Within HSE06+D3(BJ), CuCl3 (C2/m) is found to have a calculated band gap of 1.60 eV.

Within DFT-HSE06, Hg2Zn3SeTe4 (#160) is found to have a calculated band gap of 0.45 eV.

Within r²SCANh, Ba2HFBr2 (#115) is found to have a calculated band gap of 4.95 eV.

Within DFT-HSE06, α-quartz germanium oxide (under uniaxial strain of +1.6% in the [1-100] direction) is found to have a calculated band gap of 5.46 eV. Experiment gives unstrained GeO2 (hexagonal, quartz type, P3121) a band gap of 6.6 eV.

A (11-20) film of LaAuGe (about 9 Å thick (on the ordered crystal's own axes), with Cd for the outermost Au) was studied in DFT-PBEsol, where its calculated band gap equals 0.00 eV.

Within HISS, FeCoSi (#62) is found to have a calculated band gap of 0.00 eV.

Within HISS, Sr2AuBiO6 (#12) (+1.6% (010) biaxial strain, out-of-plane dimension fixed) is found to have a calculated band gap of 3.52 eV.

Within DFT-HSE06, the Ge5Si (100) surface (#12) (11.9 Å slab, dangling bonds saturated with H) is found to have a calculated band gap of 1.50 eV.

indium(I) iodide (#63) (start: r²SCAN) was studied in GW (G0W0 from r²SCAN), where its calculated band gap equals 1.92 eV.

NaCuGa2O4 (#187) was studied in WC, where its calculated band gap equals 0.00 eV.

wolframite-type iron(III) vanadate (#13) was studied in DFT-HSE06, where its calculated band gap equals 2.80 eV. Measurements on FeVO4 (P-1) find an optical gap of 2.1 eV.

Within DFT-HSE06, LiAgHfSe3 (#11) is found to have a calculated band gap of 1.80 eV.

Within r²SCAN+rVV10, BaAg6Cl12 (#148) is found to have a calculated band gap of 0.00 eV.

Within GW (G0W0 from r²SCAN), TlGaO2Cl2 (#15) is found to have a calculated band gap of 3.11 eV.

Within DFT-HSE06, Ca2CoPtN (#123) is found to have a calculated band gap of 0.00 eV.

Na2Mo2O7 (Cmce) was studied in DFT-r2SCAN, where its calculated band gap equals 3.52 eV.